r2SCAN+U+rVV10 predicts that FeCrO₂Cl₂ (Pmm2) has an average Fe Bader charge of 1.84 e, an average Cr Bader charge of 1.81 e, an average O Bader charge of -1.24 e and an average Cl Bader charge of -0.58 e.